Calculations on C4H6N2OS (P212121) with r²SCAN+rVV10 yield an energy above the ground-state hull of 268 meV per atom, an atomization energy per atom of 4.45 eV per atom and a crystallographic density D_x of 1.56 g/cm^3. Calculations on Ga2RuBr8 (C2/m) with r²SCAN with spin–orbit coupling yield a valence-band spin splitting of 0.00 meV, a valence-band spin-splitting coefficient α of 0.00 eV Å, a SOC-induced conduction-band spin splitting of 0.00 meV and a spin-splitting strength α in the conduction band of 0.00 eV Å. Calculations on NiCr2Ti3(PO4)6 (P1) with r²SCAN+U yield an energy above the ground-state hull of 51 meV per atom and a crystallographic density D_x of 3.30 g/cm^3. With HSE06 with spin–orbit coupling, we obtain for holes in orthorhombic barium fluoride (remark: The holes are so heavy that they may hop rather than move in bands, which the calculation assumes) a (S²σ/τ)_max at room temperature of 14 ×10¹⁰ W/(m K² s), a (S²σ/τ)_max at T = 600 K of 17 ×10¹⁰ W/(m K² s) and a (S²σ/τ)_max at T = 900 K of 17 ×10¹⁰ W/(m K² s). With DFT (r2SCAN), we obtain for Cu15Si4 (I-43d) a calculated band gap of 0.00 eV. With r²SCAN shifted to the HSE06 gap, we obtain for AuInS (P21/c) a calculated excess of the optical onset over the energy gap of 0.13 eV, a photon energy at which the direct absorption coefficient reaches 10 μm⁻¹ of 1.87 eV, a direct absorption coefficient at 589 nm of 19 per μm and a η_max of an ideal 0.5 μm thick solar cell (direct transitions only) of 28.2 %. With rev-vdW-DF2, we obtain for Ge2S3H2 (R-3) (+1.5% biaxial strain in the (0001) plane, other dimensions held) a calculated E_g^dir of 2.246 eV. Calculations on HfFe2Al (Fm-3m) with DFT-PBEsol yield an average DOS within approximately ±0.2 eV of the Fermi level of 1.021 states/eV per atom, an average Fermi velocity of 2.088 10⁵ m/s, a degree of spin polarisation around E_F of -71.11 % and a maximum site-projected spin moment of 0.511 μ_B.